{"compound": "I-42d CuGaSe2(110) on P4/nmm SnO(001)", "method": "r²SCAN+rVV10 with HSE06 band edges", "valence band offset ΔE_v (positive if lower in SnO) [eV]": -0.31, "conduction band offset ΔE_c (positive if lower in SnO) [eV]": 0.81}
{"compound": "LaHfNi₂Si₂", "space_group": "P3̄m1, no. 164", "method": "r²SCAN", "size of the Hf NMR quadrupolar coupling C_Q [MHz]": 583, "highest nuclear quadrupole resonance frequency of hafnium [MHz]": 125, "principal EFG component V_zz at the Ni site [×10²¹ V/m²]": 3.97, "(V_xx − V_yy)/V_zz at the Ni site": 0.00, "size of the Ni NMR quadrupolar coupling C_Q [MHz]": 15.5, "highest nuclear quadrupole resonance frequency of nickel [MHz]": 7.77}